At the r²SCAN+U level, SrMn4O8 (C2/m, no. 12) (at T = 300 K) shows a median vg (heat carriers, highest-κ direction) of 4.2 km/s and a median relaxation time of heat-carrying phonons along the highest-κ direction of 3.7 ps.